Q: What does r²SCAN+SOC give for hexagonal ZnTi$_{4}$SiC$_{2}$ in P-6m2?
A: The formation energy per atom is -0.78 eV per atom.

Q: What does r²SCAN give for orthorhombic Zr$_{3}$P in Pnma?
A: The ρλ product along the least favorable axis is 26.4 ×10⁻¹⁶ Ω m².

Q: What does r²SCAN give for tetragonal Zn$_{4}$CuHf$_{5}$ in P4/mmm?
A: The density of states at the Fermi level is 0.52 per eV per atom.

Task: estimate the r²SCAN result for Sr2PtAlO6 in P-1.
Answer: reflectance (λ = 450 nm) 14 %, reflectance (λ = 550 nm) 12 %, reflectance (λ = 633 nm) 10 % and reflectance (λ = 650 nm) 10 %